Calculated properties

Compound  Symmetry  Functional  Density [g/cm³]  Energy above competing phases [meV/atom]  Cohesive energy [eV/atom]  States at Fermi level [per eV per atom]
EuPt2Si2  P4/nmm  r²SCAN  11.16  -78  5.65  0.66